First-principles data

Compound; Symmetry; Method; Result
nickel tin sulfide Ni₅SnS₂; No. 139; r²SCAN+rVV10; "interband contribution to ε2 at 3 eV 6.1; interband contribution to ε2 at 5 eV 5.5"
intermetallic NiCu₂Au; No. 139; r²SCAN; "interband contribution to ε2 at 0.5 eV 21; interband contribution to ε2 at 0.75 eV 27; interband contribution to ε2 at 1 eV 28; interband contribution to ε2 at 1.25 eV 30; interband contribution to ε2 at 1.5 eV 30; interband contribution to ε2 at 2 eV 21"
intermetallic Y₃Pd₂Ga₇; No. 65; r²SCAN; "interband contribution to ε2 at 3 eV 9.8; interband contribution to ε2 at 5 eV 8.8"
intermetallic BaPd₂Zn₂; No. 70; r²SCAN; "interband contribution to ε2 at 0.5 eV 58; interband contribution to ε2 at 0.75 eV 31; interband contribution to ε2 at 1 eV 21; interband contribution to ε2 at 1.25 eV 19; interband contribution to ε2 at 1.5 eV 17; interband contribution to ε2 at 2 eV 14"
hafnium zirconium palladium silicide Hf₂ZrPd₄Si₄; No. 71; r²SCAN; "interband contribution to ε2 at 3 eV 15; interband contribution to ε2 at 5 eV 9.0"
intermetallic Mg₂Zr₂Zn; No. 139; r²SCAN; "interband contribution to ε2 at 0.5 eV 45; interband contribution to ε2 at 0.75 eV 52; interband contribution to ε2 at 1 eV 39; interband contribution to ε2 at 1.25 eV 31; interband contribution to ε2 at 1.5 eV 28; interband contribution to ε2 at 2 eV 20"
intermetallic SrPdZn₂In; No. 44; r²SCAN; "interband contribution to ε2 at 0.5 eV 70; interband contribution to ε2 at 0.75 eV 51; interband contribution to ε2 at 1 eV 47; interband contribution to ε2 at 1.25 eV 31; interband contribution to ε2 at 1.5 eV 25; interband contribution to ε2 at 2 eV 10"
TiVB2; Amm2; r²SCAN; "interband contribution to ε2 at 3 eV 18; interband contribution to ε2 at 5 eV 12"
intermetallic LiPdAl₂; No. 225; r²SCAN; "interband contribution to ε2 at 3 eV 17; interband contribution to ε2 at 5 eV 5.5"
Nb₁₀Si₃B₃; No. 42; r²SCAN; "interband contribution to ε2 at 3 eV 17; interband contribution to ε2 at 5 eV 13"
intermetallic Ba₃Pt₇Ag₂; No. 166; r²SCAN; "interband contribution to ε2 at 3 eV 11; interband contribution to ε2 at 5 eV 6.1"
CuPt-ordered InGaSb2; R3m; r²SCAN+rVV10; "interband contribution to ε2 at 0.5 eV 2.4; interband contribution to ε2 at 0.75 eV 2.0; interband contribution to ε2 at 1 eV 2.1; interband contribution to ε2 at 1.25 eV 3.1; interband contribution to ε2 at 1.5 eV 7.3; interband contribution to ε2 at 2 eV 14"